Computed values

Be3Te4Zn(331) slab [P-43m, No. 215]
functional: r2SCAN+rVV10
surface energy per unit area: 0.67 J m⁻²

rhombohedral beta-copper(I) thiocyanate, native N interstitial (N(i))
functional: HSE06
ε(−/2−) − Ev: 1.80 eV
Ec − ε(−/2−): 1.62 eV

RuSc6Zn5(010) slab [Cmmm, No. 65], terminated by Sc2Zn2 over Sc2RuZn
functional: r2SCAN
surface energy per unit area: 1.43 J m⁻²

Fe2Mn5Ni7 [P4/mmm, No. 123], +3.6% biaxial strain in the (001) plane
functional: SevenNet-l3i5 (machine-learned potential)
total energy per atom referenced to zero strain: 13.78 meV per atom
avg. in-plane stress (+ = tension): 5.251 GPa

AsLaSY [R3m, No. 160]
functional: r2SCAN+rVV10
plasma energy: 4.48 eV
root-mean-square Fermi velocity: 7.62 ×10⁵ m/s
electrical resistivity times electron MFP: 19.2 ×10⁻¹⁶ Ω m²
lowest plasma frequency ωp: 4.25 eV
largest intraband plasma frequency: 4.91 eV
product of bulk resistivity and mean free path (ρ0λ) along the optimal axis: 16.3 ×10⁻¹⁶ Ω m²

CaF2-type cobalt disilicide(110) slab, terminated by CoSi2 over CoSi2
functional: r2SCAN
directionally averaged tensile surface stress: 1.7 N/m

O6RhSr2Ta [Fm-3m, No. 225]
functional: r2SCAN
elastic constant C11: 387 GPa
elastic constant C12: 90.0 GPa
elastic constant C44: 73.4 GPa

GdPd2Si2 [I4/mmm, No. 139]
functional: r2SCAN
phonon cutoff frequency: 436 cm^-1
phonon band center: 188 cm^-1
Debye characteristic temperature from the first moment of the phonon spectrum: 360 K
largest phonon band gap: 84 cm^-1
vibrational energy at 0 K: 34.9 meV per atom
cv at 298 K: 0.269 kJ/(kg K)